At the r²SCAN+D4 level, C8H6N2O2S4 [P-1, No. 2] shows a formation energy of -0.20 eV/atom.
At the r²SCAN+rVV10 with HSE06 band edges level, Sm replacing Mg in Mg3 Se2 Te1 [Cc, No. 9] (site 4a at 0.03 0.24 0.5) (remark: further charges may be stable) shows an emission width at 300 K (hole capture at charge 0) of 0.33 eV.
According to HSE06, C12H9EuN2O8 [Cc] has a theoretical band gap of 1.84 eV.
According to r²SCAN+U, Cl6 K2 Li1 Ni1 [R-3m, No. 166] has a mean Bader basin volume (K) of 21.9 Å³, a mean Bader basin volume (Li) of 3.5 Å³, a mean Bader basin volume (Ni) of 9.3 Å³ and a mean Bader basin volume (Cl) of 29.6 Å³.